Computed values

formula  space group  functional  result
TiWO4  Pmn2_1  PBEsol  volume of the conventional unit cell 129.1 Å³; number of formula units Z 2
BiSr2PO6  Cmc2_1  r2SCAN  unit cell volume (Z = 4) 636.8 Å³; volume per atom 15.92 Å³
NbLi3Se4  Pmn2_1  r2SCAN+rVV10  unit cell volume 397.0 Å³; number of formula units Z 2
Sn3Pb2BaO9  P4/mmm  MACE-MPA-0 (machine-learned potential)  cell volume V (Z = 1) 213.2 Å³
MoTi3N5  P2/m  r2SCAN  volume of the conventional unit cell 355.7 Å³; number of formula units Z 4
NbMo2Ge2  P4/mbm  PBEsol  cell volume (10 atoms) 154.8 Å³
MoHfLi2O6  R3  PBEsol  unit cell volume (hexagonal axes) 315.8 Å³; number of atoms in the cell 30
Ga2CuPS2  I-4m2  r2SCAN  volume of the conventional unit cell 230.0 Å³; number of formula units Z 2
Ni5NaK9O10  I4  r2SCAN+U  volume of the unit cell (50 atoms) 954.5 Å³; volume per atom 19.09 Å³
CsNa2NbSe4  I-42m  PBE  unit cell volume 550.9 Å³; number of formula units Z 2
Sb2InP3  P-6m2  PBEsol  unit-cell volume (Z = 1) 155.6 Å³
ZnCoMgLa2  P4/mmm  r2SCAN  unit cell volume (5 atoms) 131.2 Å³; volume per atom 26.23 Å³